Computed values

Task: estimate the r2SCAN + SOC result for Cr2MnSnN (P4/mmm).
Answer: magnetocrystalline anisotropy constant 0.17 MJ/m³ and magnetocrystalline anisotropy (MCA) 0.025 meV per magnetic atom

Q: What does DFT-r2SCAN give for Ba2CuHgO4 (No. 123)?
A: The formation energy is -1.83 eV/atom.

Q: What does DFT-r2SCAN give for Zr6GaBi (No. 200)?
A: The Zr 4d partial density of states at the Fermi level per eV per Zr atom is 1.00, the Ga 4s partial density of states at the Fermi level per eV per Ga atom is 0.022, the Ga 4p partial density of states at the Fermi level per eV per Ga atom is 0.21, the Bi 6s partial density of states at the Fermi level per eV per Bi atom is 0.026 and the Bi 6p partial density of states at the Fermi level per eV per Bi atom is 0.26.

Task: estimate the DFT-HSE06 result for K8Sb2Te (No. 71).
Answer: calculated min. direct gap 1.22 eV, calculated band gap including spin-orbit coupling 1.08 eV and calculated minimum direct band gap with spin-orbit coupling 1.13 eV

Q: What does DFT-r2SCAN give for SrLa2Pt (No. 166)?
A: The L* is 80, the CIELAB a* (+ red, − green) is -2, the b* value is 10 and the C*_ab is 10.

Q: What does r2SCAN+rVV10 shifted to the HSE06 gap give for LaYTe3 (No. 63)?
A: The calculated blueshift of the absorption onset from the bandgap is 0.97 eV, the threshold energy for direct absorption of 10 per micrometer is 2.43 eV, the direct absorption coefficient at 589 nm is 6.2 per μm and the ideal solar cell efficiency for a 0.5 μm thick absorber with direct absorption only is 7.6 %.

Q: What does r2SCAN+rVV10 give for AgHg2AlTe4 (I-4)?
A: The calculated VBM–CBM gap is 0.48 eV.

Task: estimate the DFT-r2SCAN result for a (112)-oriented ordered Mg0.5Cd0.5S surface (No. 115) (MgCdS2 termination above MgCdS2, from the bulk band edges).
Answer: E_vac − E_CBM 3.91 eV

Task: estimate the DFT-r2SCAN result for B3AsO6 (No. 5).
Answer: Fröhlich coupling constant α for electrons 4.42, polaron binding energy E_pol (electron) 293 meV, Frohlich coupling strength for holes 7.45 and mean energy of the longitudinal polar phonons 61 meV

Q: What does DFT-r2SCAN give for ZrGaSn2 (I4/mmm)?
A: The mass per unit volume is 7.660 g/cm³, the average nearest-neighbor distance is 3.030 Å, the a is 4.286 Å, the lattice parameter c is 9.404 Å and the average Sn-site bond length (12 nearest neighbors) is 3.131 Å.

Task: estimate the DFT-r2SCAN result for Nb2Be17 (No. 166).
Answer: ħω_p 4.44 eV, Fermi-surface rms average of v_F 5.87 ×10⁵ m/s, ρλ 15.3 ×10⁻¹⁶ Ω m², ω_p,min 4.33 eV, maximum plasma energy ħω_p 4.64 eV and product of bulk resistivity and mean free path (ρ_0λ) along the optimal axis 14.2 ×10⁻¹⁶ Ω m²

Task: estimate the DFT-r2SCAN result for ordered Ta0.5Nb0.5Mo2 (No. 65).
Answer: average volume per atom 16.3 Å³ per atom

Task: estimate the r2SCAN+D3(BJ)+SOC result for Mg4La2PtPd (No. 38).
Answer: electronic density of states near the Fermi level (within about 0.2 eV) 0.511 states/eV per atom

Task: estimate the DFT-r2SCAN result for FeAs4 (No. 20).
Answer: G 87 GPa and Young's modulus (Y) 207 GPa

Task: estimate the DFT-HSE06 result for GdNbO4 (C2/c) (+2% uniaxial strain along [010], other dimensions held).
Answer: total magnetic moment per atom 1.17 μB per atom

Task: estimate the DFT-r2SCAN result for ZrCrB4 (Cmmm).
Answer: elastic stiffness C11 612 GPa, elastic stiffness C12 72.4 GPa, elastic stiffness C13 104 GPa, elastic stiffness C22 592 GPa, elastic stiffness C23 112 GPa and elastic stiffness C33 455 GPa

Task: estimate the DFT-r2SCAN result for Y2IrZn (No. 11).
Answer: G 24.1 GPa, Young's modulus (Y) 66.1 GPa, Poisson's ratio σ 0.37, mass per unit volume 8.12 g/cm³, bulk modulus 83.9 GPa and universal anisotropy 0.46

Task: estimate the DFT-r2SCAN result for Mg8RuAg2 (C2/m).
Answer: Ru 4d orbital occupancy per atom 8.3, barycentre of the filled part of the Ru 4d band referenced to the Fermi energy -1.51 eV, Ag 4d orbital occupancy per atom 9.9 and barycentre of the filled part of the Ag 4d band referenced to the Fermi energy -5.46 eV

Q: What does DFT-HSE06 give for Pb5S4Te (R-3m)?
A: The formation energy is -0.54 eV/atom.

Q: What does r2SCAN+rVV10 give for K2NaTaTe4 (I-42m)?
A: The principal component of the electric field gradient at the tellurium site is 2.73 ×10²¹ V/m² and the asymmetry parameter of the electric field gradient at Te is 0.08.

Q: What does r2SCAN+rVV10 give for melt-quenched amorphous indium-arsenic-selenium (9 at.% In, 34 at.% As and 57 at.% Se) (remark: a learned potential made the glass)?
A: The mass density ρ_m is 4.678 g/cm³, the Young's modulus (Y) is 17.725 GPa, the mean number of nearest neighbours is 2.697, the average bond length is 2.508 Å and the formation energy relative to the pure elements is -0.145 eV/atom.

Task: estimate the DFT-HSE06 result for Pd in place of Ti at the interface of TiSi(010) on Si(110) (1.59×10¹⁴ per cm²) (remark: another sort of site lies lower; a nearly equal site gives another shift; an idealized interface; the same calculation in r2SCAN failed its lab check).
Answer: n-type Schottky barrier Φ_Bn 0.43 eV and φ_B,p 0.72 eV

Task: estimate the r2SCAN+rVV10 result for KSbOSe (No. 9).
Answer: DOS effective mass m_d* of the conduction band 0.66 m_e, effective conduction band density of states (300 K) 1.3e+19 cm⁻³, energy of the next conduction band above the lowest one 0.43 eV, effective mass (holes) 1.1 m_e, valence-band density-of-states effective mass 2.4 m_e and hole effective density of states (Nv) at 300 K 9.5e+19 cm⁻³

Q: What does DFT-r2SCAN give for hexagonal CrSi2 (at 5 GPa)?
A: The volumetric strain is -2.149 %.